Simulation summary

tetragonal LaCu$_{2}$Zn$_{2}$ (I4/mmm, #139) by r²SCAN → density of states N(E) averaged over approximately E$_{F}$ ± 0.2 eV 0.657 states/eV per atom